r2SCAN+rVV10 run on Cs2PtF4 (P4/mmm, #123) finished: total magnetic moment = 0.00 μB per formula unit